Crystal & Symmetry & Theory & ω$_p$,mid/ω$_p$,max (principal values) \\
\hline
tetragonal Li$_3$MgPd$_2$Ge$_2$ & I$\bar{4}$2d & r2SCAN & 0.99 \\